DFT results

compound & symmetry & case & method & remark & result \\
\hline
CaF$_{2}$(111) on Ag$_{2}$ZnSiS$_{4}$(010) & - & - & r²SCAN+rVV10 & - & work of separation 0.469 J m⁻²; minimum interfacial distance 2.05 Å; potential step due to the interface dipole -1.05 eV \\
ordered Hf$_{0.75}$Zr$_{0.25}$O$_{2}$(001) surface & P1, no. 1 & - & r²SCAN & - & γ$_{surf}$ 1.65 J m⁻² \\
C18H20Ag2N4O6S2 & P-1 & - & r²SCAN+rVV10 & - & C$_{44}$ 8.3 GPa; C$_{55}$ 7.3 GPa; C$_{66}$ 10.0 GPa; C$_{14}$ -1.4 GPa; C$_{15}$ -2.3 GPa; C$_{16}$ -10.5 GPa \\
Ni$_{3}$Ga$_{4}$ & Ia$\bar{3}$d, no. 230 & - & r²SCAN & - & reflectance at 450 nm 44 %; reflectance at 550 nm 45 %; reflectance at 633 nm 51 %; reflectance at 650 nm 53 % \\
YPd$_{5}$As(100) surface & P4/mmm, no. 123 & outermost layer Pd$_{3}$As, subsurface YPd$_{2}$ & r²SCAN & - & WF 4.82 eV \\
Ca$_{2}$Co$_{2}$B$_{2}$P$_{4}$O$_{16}$(OH)$_{2}$·4H$_{2}$O & P$\bar{1}$, no. 2 & - & r²SCAN+U & - & VBM offset between the two spin channels 0.28 eV; energy of the other spin channel's band edge above the conduction band minimum 1.38 eV \\
FeNi$_{3}$B$_{2}$(101) surface & Fmm2, no. 42 & - & r²SCAN & - & γ$_{surf}$ 2.46 J m⁻² \\
LaAuSe$_{2}$ & Pnnm, no. 58 & (010) biaxial strain, ε = -1.5% & PET-OMat-S+D3(BJ) (machine-learned potential) & - & E(ε) − E(0) 1.128 meV atom⁻¹; mean in-plane stress (negative in compression) -0.467 GPa \\
La2Pt2Zn & P4/mbm & - & r²SCAN & - & occupation n_3d per Zn atom 10; occupied Zn 3d band center relative to the Fermi level -7.14 eV \\
Zr2NbAl & P4/mmm & - & r²SCAN & - & average QTAIM charge of Zr 0.82 e; average QTAIM charge of Nb -0.71 e; average QTAIM charge of Al -0.92 e \\
ordered CaPd$_{2}$Ge$_{0.5}$Si$_{0.5}$ & P$\bar{3}$m1, no. 164 & - & r²SCAN & - & reflectance at 450 nm 38 %; reflectance at 550 nm 42 %; reflectance at 633 nm 65 %; reflectance at 650 nm 67 % \\
Y2Zr4Ga3N3 & C2/c & - & r²SCAN & - & average QTAIM charge of Y 1.66 e; average QTAIM charge of Zr 1.55 e; average QTAIM charge of Ga -1.20 e; average QTAIM charge of N -1.96 e \\
Ni$_{3}$Si & I4/mmm, no. 139 & - & r²SCAN & - & bulk elastic modulus 239 GPa \\
InAlF6 & R-3 & - & r²SCAN & - & occupation n_2p per F atom 5.7; barycentre of the filled part of the F 2p band referenced to the valence band edge E$_{v}$ -1.42 eV \\
Ni$_{2}$In$_{3}$ & P$\bar{3}$m1, no. 164 & uniaxial strain ε = -1.2% along [0001] & r²SCAN & doubtful & E(ε) − E(0) 1.651 meV atom⁻¹ \\
ZnGa$_{6}$ON$_{6}$(21$\bar{3}$0) surface & P6$_{3}$, no. 173 & - & r²SCAN & - & γ$_{surf}$ 1.70 J m⁻² \\
ZnSO4 & Pnma & O vacancy, site 8d at 0.12 0.07 0.33 & DD-RSH-CAM & further charges may be stable; By its imaginary polar vibration the perfect crystal would distort at 0 K, and these numbers are for the undistorted form & transition level (2+/0) above E$_{v}$ 3.99 eV; transition level (2+/0) below E$_{c}$ 4.90 eV \\
Mn$_{2}$Cu(010) surface & Fmmm, no. 69 & - & r²SCAN & - & γ$_{surf}$ 1.54 J m⁻² \\
Mg$_{2}$ZnN$_{2}$ & I4/mmm, no. 139 & uniaxial strain ε = -1% along [100] & GGA-PBEsol & - & frequency of the lowest Γ-point optical mode (negative values denote imaginary frequencies) 161.2 1/cm; directionally averaged lattice thermal conductivity κ$_{L}$ at 300 K 17.41 W/mK; 300 K lattice thermal conductivity (LTC) transverse to the c axis 16.39 W/mK; lattice thermal conductivity parallel to c (300 K) 19.45 W/mK; average κ$_{L}$ at 300 K (isotopically pure) 18.64 W/mK \\
BN & - & Br migration by the interstitial mechanism, hexagonal, charge +1 & HSE & this method missed its lab check & ΔE$_{m}$ for migration in the (0 0 1) plane 0.19 eV \\
C30H26Cu3N4O10 & P-1 & - & r²SCAN+rVV10 & - & average QTAIM charge of N -0.85 e; average QTAIM charge of H 0.14 e; average QTAIM charge of Cu 1.20 e; average QTAIM charge of C 0.27 e; average QTAIM charge of O -1.19 e \\
ZnNiCoF6 & P-31c & - & r²SCAN+U & - & square root of the per-axis mean-square displacement (MSD) of Zn at 0 K 0.042 Å; square root of the per-axis mean-square displacement (MSD) of Ni at 0 K 0.040 Å; square root of the per-axis mean-square displacement (MSD) of Co at 0 K 0.042 Å; square root of the per-axis mean-square displacement (MSD) of F at 0 K 0.060 Å \\
CaAu$_{2}$Al & R$\bar{3}$m, no. 166 & - & HSE & - & calculated energy band gap 0.00 eV \\
BiInHf$_{2}$O$_{8}$ & P2, no. 3 & - & DD-r²SCANH with spin-orbit coupling & - & calculated energy band gap 3.56 eV \\
Mg$_{5}$Au$_{6}$Zn & Immm, no. 71 & - & r²SCAN & - & reflectance at 450 nm 87 %; reflectance at 550 nm 87 %; reflectance at 633 nm 85 %; reflectance at 650 nm 85 % \\
Ta3IrRh2 & P4/mmm & - & PET-MAD-S 1.6 (machine-learned potential) & - & volume 15.7 Å³ per atom \\
BaAgTeF & P4/nmm, no. 129 & - & G0W0 with spin-orbit coupling & - & calculated energy band gap 2.61 eV \\
C$_{16}$H$_{10}$ZnN$_{4}$S$_{4}$ & C2, no. 5 & (010) biaxial strain, ε = -1% & r²SCAN+D3(BJ) & - & harmonic mean of the directional hole effective masses 4.069 mₑ; E(ε) − E(0) 0.121 meV atom⁻¹; mean in-plane stress (negative in compression) -0.176 GPa \\
BaMoON2 & C2221 & - & HSE & - & calculated energy band gap 1.86 eV \\
amorphous Si46Al29Sr25 oxide & - & - & r²SCAN with HSE06's shift & a learned potential made the glass & calculated Tauc-plot optical bandgap 6.292 eV; index of refraction at 633 nm 1.600 \\
Sr$_{3}$Al$_{2}$Ge$_{2}$(010) surface & Immm, no. 71 & 7.2 Å thick layer & r²SCAN & - & γ$_{surf}$ 0.92 J m⁻² \\
Ba2MnPt3Sb4 & P-4m2 & - & r²SCAN+rVV10 & - & D(E$_{F}$) 0.37 per eV per atom \\